[r2SCAN+rVV10] K2SeBr4 (I4/mmm, No. 139): unit-cell volume = 466.2 Å³, number of atoms in the cell = 14
[PET-MAD-S 1.6+D3(BJ) (machine-learned potential)] InGaAlAs3 (P3m1, No. 156): unit-cell volume = 145.8 Å³, number of formula units Z = 1, volume per atom = 24.30 Å³
[MACE-MPA-0 (machine-learned potential)] Ba4Cu8Te5Se3 (Pm, No. 6): unit-cell volume = 501.4 Å³, number of formula units Z = 1
[DFT (LDA)] WC-type niobium nitride: unit-cell volume (2 atoms) = 20.96 Å³
[DFT-r2SCAN] Mg3Sb2P4 (P-43m): unit-cell volume (9 atoms) = 229.9 Å³
[r2SCAN+rVV10] Mg6NiTe2 (P-62m, No. 189): unit-cell volume = 197.7 Å³, number of formula units Z = 1
[DFT-r2SCAN] RaSrPd2O6 (P3m1): unit-cell volume = 150.8 Å³, number of formula units Z = 1, volume per atom = 15.08 Å³
[MACE-MPA-0 (machine-learned potential)] Pd3Cu7 (C2/m, No. 12): unit-cell volume = 262.1 Å³, number of formula units Z = 2